Simulation summary

[hybrid DFT (HSE06)] iron palladium platinum boride (Fe4PdPtB4) (P4/m), ferromagnetic configuration: computed band gap = 0.00 eV
[HISS] N2O (Pnma): computed band gap = 8.37 eV
[DFT (r2SCAN)] Sc3Te2S2 (C2/m): computed band gap = 0.00 eV
[hybrid DFT (HSE06)] Y-Zn-Ni compound YZn3Ni2 (Cmmm): computed band gap = 0.00 eV
[DFT (PBEsol)] V-Cr-Ru compound V5CrRu4 (P4/mmm): computed band gap = 0.00 eV
[hybrid DFT (HSE06)] ScCrTeO6 (P321): computed band gap = 4.09 eV
[DFT (r2SCAN)] Rb2BeO2 (C2/m): computed band gap = 2.69 eV
[sX-LDA] CsMg3ZnSbAs2 (Pmm2): computed band gap = 1.07 eV
[hybrid DFT (HSE06)] indium chromium tantalum oxide (InCrTaO6) (P4_2nm): computed band gap = 1.82 eV
[hybrid DFT (HSE06)] Fe-Rh-Pd compound Fe2Rh6Pd (C2/m): computed band gap = 0.00 eV
[hybrid DFT (HSE06)] Bi3CmRu4O14 (R-3m): computed band gap = 0.62 eV
[HISS] Ti3Al (P63/mmc), +2.4% biaxial strain in the (10-10) plane, other dimensions held: computed band gap = 0.00 eV; vs observed: unstrained Ti3Al (P63/mmc): band gap = 0 eV (metallic, no gap)
[hybrid DFT (HSE06)] ordered InP0.4As0.4Sb0.2(010) (Cm), slab thickness = 6.5 Å: computed band gap = 1.02 eV
[DFT (r2SCAN)] Ti-Mo-Ga compound Ti2MoGa2 (P4/mbm): computed band gap = 0.00 eV
[r2SCAN0] calcium mercury iodide (CaHgI2) (R-3m), +1.5% biaxial strain parallel to (11-20): computed band gap = 5.14 eV
[GW (G₀W₀@HSE06)] rock-salt GeSe (Fm-3m): computed band gap = 0.16 eV; vs observed: GeSe (orthorhombic, Pnma): band gap = 1.16 eV